Calculated properties

W3MoS5Se3 in Pm | rev-vdW-DF2 | unit cell volume 228.3 Å³ | number of formula units Z 1 | volume per atom 19.03 Å³
PbSi9 in I-4m2, no. 119 | GGA-PBEsol | unit cell volume (Z = 2) 432.2 Å³
YAlB2N4 in R3m | PET-OMAD-S (machine-learned potential) | unit cell volume (hexagonal axes, Z = 3) 227.0 Å³
CaSbO2I in Cmcm, no. 63 | r²SCAN | unit cell volume (Z = 4) 412.2 Å³
CaMnSiO4 in Cmcm, no. 63 | r²SCAN+U | unit cell volume 347.5 Å³ | number of formula units Z 4
ecandrewsite (ZnTiO3) | r²SCAN+U | unit cell volume (hexagonal axes) 309.9 Å³ | number of formula units Z 6
Fe2AlGa3 in C2, no. 5 | r²SCAN+rVV10 | unit cell volume 159.4 Å³ | number of formula units Z 2
CeCoPt4Si in P4/mmm, no. 123 | r²SCAN | unit cell volume 113.8 Å³ | number of atoms in the cell 7
Cs2GaAlTi2O8 in P2_1, no. 4 | r²SCAN | unit cell volume 519.7 Å³ | number of formula units Z 2
RhSi in P2_1/c, no. 14 | PET-MAD-S 1.6 (machine-learned potential) | unit cell volume (Z = 4) 106.0 Å³ | volume per atom 13.25 Å³
KCd2Ge2As3 in R-3m, no. 166 | GGA-PBEsol | unit cell volume (hexagonal axes) 614.9 Å³ | number of atoms in the cell 24 | volume per atom 25.62 Å³
Au3In in Pm-3m, no. 221 | PET-MAD-S 1.6 (machine-learned potential) | unit cell volume 74.25 Å³ | number of formula units Z 1
Au2ZnAsS4 in I-42m, no. 121 | PET-OMAD-S (machine-learned potential) | unit cell volume (Z = 2) 343.2 Å³
HfTa2 in Fd-3m | r²SCAN | unit cell volume 476.2 Å³ | number of atoms in the cell 24 | volume per atom 19.84 Å³
Ge3Si7 in Imm2, no. 44 | GGA-PBE | unit cell volume 428.8 Å³ | number of formula units Z 2
B2 ScRu in Pm-3m, no. 221 | r²SCAN+rVV10 | unit cell volume 32.24 Å³ | number of formula units Z 1
RbNaO in P63/mmc | r²SCAN+rVV10 | unit cell volume (6 atoms) 110.8 Å³ | volume per atom 18.46 Å³
PrMg2PdPb in I4/mmm, no. 139 | r²SCAN | unit cell volume 468.0 Å³ | number of formula units Z 4
Fe2As in P4/nmm, no. 129 | MS2 | unit cell volume (6 atoms) 75.84 Å³ | volume per atom 12.64 Å³
Li6Ba2Au in P4mm, no. 99 | r²SCAN+rVV10 | unit cell volume (Z = 1) 261.4 Å³ | volume per atom 29.05 Å³
tephroite (Mn2SiO4) | PBEsol, at 300 K with vibrations, on the crystal relaxed again in that | unit cell volume 320.0 Å³ | number of formula units Z 4 | volume per atom 11.43 Å³
SrMgSi in P4/nmm | vdW-DF-cx | unit cell volume (6 atoms) 152.3 Å³
LiBiS2 in R-3m, no. 166 | PET-OMat-S (machine-learned potential) | unit cell volume (hexagonal axes, 12 atoms) 260.6 Å³
YFeSi in Pnma, no. 62 | r²SCAN | unit cell volume 216.1 Å³ | number of atoms in the cell 12 | volume per atom 18.01 Å³